First-principles data

Q: What does r2SCAN meta-GGA give for monoclinic Na2 Pd1 Rh2 Se6 [C2/m]?
A: The conduction-band effective mass is 0.52 m_0.

Task: estimate the r²SCAN+U result for trigonal Ac3 Co2 Li1 O9 [P-3m1].
Answer: conduction-band effective mass 1.40 m_0

Q: What does rVV10 give for monoclinic C4 O1 S5 [Pc] (at 2 GPa)?
A: The conduction-band effective mass is 1.59 m_0.

Task: estimate the DFT (PBEsol) result for monoclinic Ba1 O3 Sb1 [C2/m] (+2.25% uniaxial strain along [001]).
Answer: conduction-band effective mass 0.26 m_0

Q: What does HISS+SOC give for tetragonal Br1 Cl1 I2 La4 O4 [I4mm]?
A: The conduction-band effective mass is 0.57 m_0.

Q: What does r²SCAN+U give for triclinic Ca2 O6 Ti1 W1 [P-1]?
A: The conduction-band effective mass is 0.76 m_0.

Q: What does r²SCAN+rVV10 give for monoclinic C10H6N8 [P21/c]?
A: The conduction-band effective mass is 3.20 m_0.

Q: What does DFT (PBEsol) give for monoclinic Ra1 Se2 [C2/c]?
A: The conduction-band effective mass is 0.21 m_0.